First-principles data

At the r²SCAN level, BaPdSeO6 in P312 shows a unit-cell volume of 128.5 Å³ and a number of atoms in the cell of 9.
According to r²SCAN+rVV10, Al2PtCo in P2_1, #4 has a unit cell volume of 106.9 Å³ and a number of formula units Z of 2.
According to GGA-PBE, niobium arsenide in I4_1md, #109 has a unit cell volume of 141.8 Å³ and a number of formula units Z of 4.
At the MS2 level, Mn2SrAs2 in P-3m1, #164 shows a conventional cell volume of 112.8 Å³, a number of atoms in the cell of 5 and a volume per atom of 22.57 Å³.
According to CHGNet 0.3.0 (machine-learned potential), ordered In0.5Ga0.5As in R-3m, #166 has a volume of the unit cell (hexagonal axes) of 265.5 Å³ and a number of atoms in the cell of 12.
According to GGA-PBEsol, PtTi2Si2 in C2/m, #12 has a unit cell volume (10 atoms) of 147.3 Å³.
According to PBEsol+D3, K2CN2 in I4/mmm has a volume of the unit cell (Z = 2) of 231.2 Å³.
According to r²SCAN, TaV2MgO6 in R3, #146 has a unit cell volume (hexagonal axes) of 321.7 Å³ and a number of formula units Z of 3.